- tetragonal Cd3BeS4 (I-42m, #121), Ni-for-Cd substitution (Ni_{Cd}), 2a (0, 0, 0), allowed μi giving the lowest defect ΔHf: r²SCAN with HSE06 band edges defect formation energy at the valence band maximum (q = +2) 0.85 eV, defect formation energy at the valence band maximum (q = +1) 0.24 eV, defect formation energy at the valence band maximum (q = 0) 0.61 eV, defect formation energy at the valence band maximum (q = -1) 2.82 eV